| compound | symmetry | system | functional | result |
|---|---|---|---|---|
| LaNi6Cu6 | C2/m | neutral vacant Ni site (10-fold site), 26-site supercell, all Δμ = 0 relative to the elemental phases | DFT-r2SCAN | ΔE_f 1.32 eV |
| Fr3PuO4(OH)2·3H2O | C2/c | - | r2SCAN+U | mean Bader atomic volume of francium 38.7 Å³; mean Bader atomic volume of plutonium 13.7 Å³; mean Bader atomic volume of oxygen 17.3 Å³; mean Bader atomic volume of hydrogen 2.1 Å³ |
| BaZn(BO3)F | P-6 | Si on B's site | r2SCAN with HSE06 band edges | emission FWHM at 300 K for hole capture in charge state 0 0.87 eV |
| Ba2Al7Sn | P-4m2 | - | DFT-r2SCAN | 11 component of the elastic stiffness tensor in Voigt notation 81.7 GPa; 12 component of the elastic stiffness tensor in Voigt notation 38.9 GPa; 13 component of the elastic stiffness tensor in Voigt notation 30.6 GPa; 33 component of the elastic stiffness tensor in Voigt notation 111 GPa; 44 component of the elastic stiffness tensor in Voigt notation 50.2 GPa; 66 component of the elastic stiffness tensor in Voigt notation 33.2 GPa |
| RbKSrCl4 | I4mm | - | r2SCAN+rVV10 | electron DOS mass m_de 0.48 m₀; N_C (300 K) 8.2e+18 cm^-3; energy difference between the first and second conduction bands 0.86 eV; hole effective mass 5.4 m₀; m*_DOS,h 7.1 m₀; hole effective density of states (Nv) at 300 K 4.7e+20 cm^-3 |
| Pb2Cl3F | C2/m | - | r2SCAN shifted to the HSE06 gap+SOC | refractive index at 4° from [001] at a wavelength of 589 nm 2.09; real part of the refractive index for E ∥ b at 589 nm 2.11; refractive index n for 589 nm light polarised nearly normal to the b–c plane 2.11 |
| ScZrCoGe2 | C2/m | - | DFT-r2SCAN | d_NN(Co–Ge) 2.30 Å; d_NN(Sc–Ge) 2.72 Å; d_NN(Zr–Ge) 2.78 Å |
| K2Mn3Te4 | Ibam | - | r2SCAN+rVV10 | RMS atomic displacement (Te, a axis, 298 K) 0.138 Å; root mean square displacement (RMSD) of Te along the crystallographic b axis at 298 K 0.139 Å; r.m.s. amplitude of thermal vibration of Te along the c-axis at T = 298 K 0.136 Å |